First-principles data

Formula & Space group & System & Functional & Result \\
\hline
α-AgI$_{3}$O$_{8}$ & - & fluorine on the oxygen site, 4c site (0.08, 0.25, 0.41) & DD-RSH-CAM & (+1/-1) charge transition level above the VBM 3.14 eV; (+1/-1) charge transition level below the CBM 2.12 eV \\
Sr2AlNbO6 & Fm-3m & - & r2SCAN & m*$_{DOS}$ (electrons) 3.5 m₀; 300 K effective density of conduction-band states N$_{C}$ 1.7e+20 per cm³; energy separation between the two lowest conduction bands 0.00 eV; hole mass 1.8 m₀; m$_{dh}$* 5.1 m₀; effective valence band density of states (300 K) 2.9e+20 per cm³ \\